Simulation summary

crystal & symmetry & functional & ΔHf [eV atom⁻¹] & lab value \\
\hline
La6Zn5 & Immm & r2SCAN meta-GGA & -0.26 & - \\
cubic perovskite cesium calcium chloride & - & LAK & -2.71 & - \\
KLiMgO2 & C2/m & DFT (PBEsol) & -1.97 & - \\
antifluorite potassium hexachloroplatinate & - & r2SCAN+rVV10 & -1.52 & formation enthalpy -1229.3 kJ/mol (298 K) \\